Al2MnLi (space group P4/mmm) by r2SCAN meta-GGA → total magnetic moment per formula unit 0.00 μB
Hf3SiO8 (space group P-43m) by r2SCAN meta-GGA → total magnetic moment per formula unit 0.00 μB